Crystal; Space group; Functional; Superconducting critical temperature Tc at μ* = 0.10 [K]; Superconducting critical temperature Tc at μ* = 0.16 [K]
tetragonal TiW₇; P4/mmm; r2SCAN; 0.00; 0.00
rhombohedral Ba₂Mg₁₆Al; R3m; r2SCAN; 0.00; 0.00
hexagonal Ba₃Al₅; P6₃/mmc; r2SCAN; 7.2; 4.7
orthorhombic ordered TiGe₀.₅Si₁.₅; Pmmn; r2SCAN; 0.00; 0.00
orthorhombic Y₃Ag₂Al₉; Immm; r2SCAN; 0.00; 0.00
tetragonal YRu₄B₄; I4₁/acd; PBEsol; 8.7; 4.4
tetragonal CaPtSi₃; I4mm; r2SCAN; 2.8; 0.87
tetragonal SrMg₁₂; I4/mmm; r2SCAN; 0.00; 0.00
FeB-type YNi; Pnma; r2SCAN; 0.34; 0.00
rhombohedral ZrB; R3̄m; r2SCAN; 0.00; 0.00
Y2MgCu2; P4/mbm; r2SCAN; 4.2; 2.2
tetragonal CaMgAu₅; I4̄m2; r2SCAN; 0.29; 0.00
cubic Ca₄Ir₇Sb₆; Im3̄m; PBEsol+SOC; 0.48; 0.00
orthorhombic LaAg₂; Imma; r2SCAN; 1.5; 0.57
cubic La₅Ru₃Al₂; I2₁3; r2SCAN; 3.0; 1.5
tetragonal Pd₄S; P4̄2₁c; r2SCAN; 0.30; 0.00
tetragonal YSc₄Pd₅; P4/mmm; r2SCAN; 0.00; 0.00
orthorhombic TaPt₂; Cmcm; r2SCAN; 0.50; 0.00